Formula; Space group; Case; Method; Result
GaScIn₂N₄; I4/mmm; external pressure of 8 GPa; PET-OMAD-S (machine-learned potential); lowest optical phonon frequency at Γ (imaginary shown as negative) -67.32 cm⁻¹
TaNbMnRu; P4mm; -; r2SCAN meta-GGA; worst-axis ρ0λ 25.1 ×10⁻¹⁶ Ω m²
ferroelectric orthorhombic hafnium dioxide; -; Y atom occupying a Hf lattice site adjacent to an Y atom occupying a Hf lattice site (YHf–YHf); r2SCAN meta-GGA; "metastable acceptor level (0/-1) above Ev 0.04 eV; metastable double acceptor level (-1/-2) above Ev 0.14 eV"
Ga₄B₃Sb₇; R3; -; MACE-MPA-0 (machine-learned potential); "VRH shear modulus G 28.05 GPa; modulus of elasticity (Hill average) 73.26 GPa; elastic constant C11 106.1 GPa; elastic constant C12 44.82 GPa; elastic constant C13 37.67 GPa; elastic constant C33 113.4 GPa"
LaNiZn2Al; Imm2; -; r2SCAN meta-GGA; volume per atom 18.5 Å³/atom
SrCuInS3; P21/m; -; r2SCAN meta-GGA; "pressure coefficient of the band gap dE_g/dP 89.0 meV/GPa; theoretical volumetric deformation potential of the energy gap -5.13 eV; theoretical derivative of the smallest direct gap with respect to ln V -5.12 eV; B 57.7 GPa"
Sr₂Cu₃O₅; Cmmm; -; DFT (PBEsol); heat of formation -1.57 eV per atom
CdHgZn₂Se₄; P3m1; -; r2SCAN meta-GGA; "lowest optical phonon frequency at Γ (imaginary shown as negative) 20.54 cm⁻¹; average lattice thermal conductivity at room temperature 1.744 W/mK; in-plane (⊥ c) lattice thermal conductivity at room temperature 2.169 W/mK; lattice thermal conductivity (κxx + κyy + κzz)/3 at room temperature with one isotope per element 1.782 W/mK"
Ag2PdAuCl6; P1; -; r2SCAN+rVV10; heat of formation -0.56 eV per atom
SrMg₅Bi₄; P3̄m1; -; r2SCAN and r2SCAN+rVV10; static k value 22.5
Tl₂NiVF₆; Fm3̄m; -; r2SCAN+U; Js 0.41 T
Ti2VAuN; P4/mmm; -; r2SCAN meta-GGA; "Ti-3d N(EF) per eV per Ti atom 0.86; V-3d N(EF) per eV per V atom 0.45; Au-5d N(EF) per eV per Au atom 0.14; N-2p N(EF) per eV per N atom 0.034"
Y₃HgCd₃Ga₂; P6̄2m; -; r2SCAN meta-GGA; "CIELAB lightness 79; CIELAB a* -1; CIELAB b* (+ yellow, − blue) -3; C* (CIELAB color) 3"
copper vanadium selenide (Cu₃VSe₄); P4̄3m; Br atom occupying a Se lattice site (Br_Se), at the allowed chemical potentials that minimize its formation energy; r2SCAN with HSE06 band edges; ΔHf (EF = E_VBM + Eg/2) 1.06 eV
Cs₂RbCrH₆; Fm3̄m; -; HSE06 hybrid DFT; theoretical bandgap 4.77 eV
NdMg₂Cu₉; P6₃/mmc; -; r2SCAN meta-GGA; Mg-site Vzz -0.02 ×10²¹ V/m²